First-principles data

Calculations on tetragonal Ag3In8Ga (P422) (wavelength: 633, thickness: 10) with PBEsol yield a b* component in CIE L*a*b* color space of 1, a C*ab of 1, a total solar absorptance of a smooth, flat surface of 14 %, a T_vis (daylight, 10 nm thick film) of 16 %, an energy width of the hyperbolic regime of 0.00 eV and a polarised reflectance contrast ΔR at 633 nm of 1 points.
Calculations on C16H18O6 (P-1) with HSE06 yield a computed minimum vertical gap between the valence and conduction bands of 3.27 eV and a computed Eg (with SOC) of 3.07 eV.
With WC, we obtain for beta-MoGe2 (I4/mmm) a frequency of the lowest Γ-point optical mode (negative values denote imaginary frequencies) of 190.0 cm-1.
With HSE06, we obtain for orthorhombic CaCo5Ge3 (Cmcm) a computed Eg of 0.0 eV.